At the HSE06+D3 level, C14 Mn2Sc shows a unit cell volume (12 atoms) of 218.2 Å³. According to LDA, γ-Ge3N4 (space group Fd-3m) has a unit cell volume of 558.6 Å³ and a number of atoms in the cell of 56. At the rev-vdW-DF2 level, trigonal TiTeS (space group No. 156) shows a unit cell volume of 140.8 Å³ and a number of atoms in the cell of 6. According to GFN1-xTB (tight binding), orthorhombic SbB3N4 (space group No. 38) has a unit cell volume (16 atoms) of 181.7 Å³.